## Rb2Li5B7O14 [No. 40]
r²SCAN results
Fröhlich coupling constant α for electrons: 3.24
electron polaron stabilization energy: 201 meV
electron-polaron mass m_pol: 1.2 m0
hole Fröhlich coupling constant: 14.5
mean polar LO phonon energy: 59 meV

## BaZnCl4 [No. 60]
r²SCAN+rVV10 and r²SCAN results
Fröhlich coupling constant α for electrons: 4.09
electron polaron stabilization energy: 86 meV
electron-polaron mass m_pol: 1.3 m0
hole Fröhlich coupling constant: 8.14
mean polar LO phonon energy: 20 meV

## HgCdAsBr [No. 51]
r²SCAN+rVV10 and r²SCAN results
Fröhlich coupling constant α for electrons: 0.756
electron polaron stabilization energy: 11 meV
electron-polaron mass m_pol: 0.20 m0
mean polar LO phonon energy: 15 meV

## anti-K2NiF4-type Ca4Bi2O
r²SCAN+rVV10 and r²SCAN results
Fröhlich coupling constant α for electrons: 0.947
electron polaron stabilization energy: 24 meV
electron-polaron mass m_pol: 0.28 m0
hole Fröhlich coupling constant: 0.980
binding energy of the hole polaron: 25 meV
polaron mass for holes: 0.35 m0